DFT results

hexagonal Y3IrPt2In3 (#189); DFT (r2SCAN); 5s-projected electron count per In site in the occupied bands 1.1; occupied In 5s band centre relative to E_F -6.02 eV; 5p-projected electron count per In site in the occupied bands 2.2; occupied In 5p band centre relative to E_F -2.84 eV
orthorhombic BaZnS2 (#62); r²SCAN+rVV10; 5p-projected electron count per Ba site in the occupied bands 6.0; barycentre of the filled part of the Ba 5p band referenced to the valence band edge E_v -11.78 eV; 3d-projected electron count per Zn site in the occupied bands 10; barycentre of the filled part of the Zn 3d band referenced to the valence band edge E_v -5.95 eV; 3p-projected electron count per S site in the occupied bands 5.3; barycentre of the filled part of the S 3p band referenced to the valence band edge E_v -1.60 eV